Computed values

1. tetragonal Y-Hf-Ir compound YHf₂Ir₂ [I4/mmm, No. 139]: DFT-r2SCAN maximum ρλ over the transport axes 18.2 ×10⁻¹⁶ Ω m²
2. trigonal Lu-Rh-Cd compound Lu₂Rh₃Cd [P3̄m1, No. 164]: DFT-r2SCAN maximum ρλ over the transport axes 22.4 ×10⁻¹⁶ Ω m²
3. orthorhombic V-Mo-Cr compound V₂Mo₂Cr [Cmcm, No. 63]: DFT-r2SCAN maximum ρλ over the transport axes 16.3 ×10⁻¹⁶ Ω m², current spin polarization -7 %
4. hexagonal La-Y-Sn compound La₃Y₂Sn₃ [P6₃/mcm, No. 193]: DFT-r2SCAN maximum ρλ over the transport axes 58.1 ×10⁻¹⁶ Ω m², current spin polarization 14 %
5. Y4GaTe2S [P2/m]: r2SCAN+rVV10 maximum ρλ over the transport axes 34.7 ×10⁻¹⁶ Ω m²
6. monoclinic Co₂Ge₂NSr₂ [C2/m, No. 12]: DFT-r2SCAN maximum ρλ over the transport axes 70.7 ×10⁻¹⁶ Ω m²
7. tetragonal Sc-Ni-Pt compound ScNiPt₆ [P4/mmm, No. 123]: DFT-r2SCAN maximum ρλ over the transport axes 11.6 ×10⁻¹⁶ Ω m²
8. monoclinic Ni-Rh-Pd compound NiRhPd₄ [C2/m, No. 12]: DFT-r2SCAN maximum ρλ over the transport axes 11.2 ×10⁻¹⁶ Ω m², current spin polarization 20 %
9. shandite Rh₃S₂Sn₂ [R3̄m, No. 166]: DFT-r2SCAN maximum ρλ over the transport axes 30.3 ×10⁻¹⁶ Ω m², current spin polarization 21 %
10. tetragonal V-Mo compound VMo₇ [P4/mmm, No. 123]: DFT-r2SCAN maximum ρλ over the transport axes 8.39 ×10⁻¹⁶ Ω m²
11. Zr3NiRh2 [Cmmm]: DFT-r2SCAN maximum ρλ over the transport axes 9.69 ×10⁻¹⁶ Ω m²
12. tetragonal Sc-Ni-Ga compound ScNi₂Ga₂ [I4/mmm, No. 139]: DFT-r2SCAN maximum ρλ over the transport axes 19.1 ×10⁻¹⁶ Ω m²
13. δ-MoN [P6₃mc, No. 186]: DFT-r2SCAN maximum ρλ over the transport axes 18.6 ×10⁻¹⁶ Ω m²
14. tetragonal Ta-V-Fe compound Ta₃VFe₂ [P4/mmm, No. 123]: DFT-r2SCAN maximum ρλ over the transport axes 53.2 ×10⁻¹⁶ Ω m²
15. tetragonal Hf-Ti-Fe compound HfTi₃Fe₄ [P4/mmm, No. 123]: DFT-r2SCAN maximum ρλ over the transport axes 30.4 ×10⁻¹⁶ Ω m²
16. hexagonal Ti-Nb-Al compound TiNbAl [P6₃/mmc, No. 194]: DFT-r2SCAN maximum ρλ over the transport axes 26.5 ×10⁻¹⁶ Ω m²
17. trigonal La-Y-Pt compound LaY₃Pt₈ [P3m1, No. 156]: DFT-r2SCAN maximum ρλ over the transport axes 35.1 ×10⁻¹⁶ Ω m²
18. monoclinic V-Ru-Rh compound V₂RuRh [C2/m, No. 12]: DFT-r2SCAN maximum ρλ over the transport axes 23.8 ×10⁻¹⁶ Ω m²
19. monoclinic Y-Co-Cu compound Y₈CoCu₂ [C2/m, No. 12]: DFT-r2SCAN maximum ρλ over the transport axes 45.6 ×10⁻¹⁶ Ω m², current spin polarization 42 %
20. La2PdAl [R3m]: DFT-r2SCAN maximum ρλ over the transport axes 16.4 ×10⁻¹⁶ Ω m²
21. orthorhombic Y-Au-Zn compound Y₆Au₅Zn [Cmmm, No. 65]: DFT-r2SCAN maximum ρλ over the transport axes 18.2 ×10⁻¹⁶ Ω m²
22. orthorhombic Ba-Pd-Sn compound Ba₂Pd₅Sn₄ [Fmmm, No. 69]: DFT-r2SCAN maximum ρλ over the transport axes 23.5 ×10⁻¹⁶ Ω m²
23. orthorhombic Cr-Al compound CrAl₆ [Cmcm, No. 63]: DFT-r2SCAN maximum ρλ over the transport axes 40.9 ×10⁻¹⁶ Ω m²
24. NbFe3B2 [Cmmm]: DFT-r2SCAN maximum ρλ over the transport axes 18.1 ×10⁻¹⁶ Ω m², current spin polarization 16 %
25. LaPt3Zn2 [P6/mmm]: DFT-r2SCAN maximum ρλ over the transport axes 21.6 ×10⁻¹⁶ Ω m²
26. rhombohedral Ca-Ni-Cu compound CaNiCu₂ [R3m, No. 160]: DFT-r2SCAN maximum ρλ over the transport axes 22.4 ×10⁻¹⁶ Ω m²
27. Sc6GeAs3S2 [C2/m]: DFT-r2SCAN maximum ρλ over the transport axes 38.3 ×10⁻¹⁶ Ω m²
28. PdCuZn6 [R-3m]: DFT-r2SCAN maximum ρλ over the transport axes 9.91 ×10⁻¹⁶ Ω m²
29. Y6GaS5 [C2/m]: DFT-r2SCAN maximum ρλ over the transport axes 19.6 ×10⁻¹⁶ Ω m²
30. orthorhombic Ba-Sr-Pd compound BaSrPd₂ [Pmc2₁, No. 26]: DFT-r2SCAN maximum ρλ over the transport axes 188 ×10⁻¹⁶ Ω m²
31. monoclinic nickel aluminum silicide (Ni₄AlSi) [C2/m, No. 12]: DFT-r2SCAN maximum ρλ over the transport axes 8.87 ×10⁻¹⁶ Ω m²
32. orthorhombic In-Ga-Sn compound In₅GaSn [Imma, No. 74]: DFT-r2SCAN maximum ρλ over the transport axes 14.6 ×10⁻¹⁶ Ω m²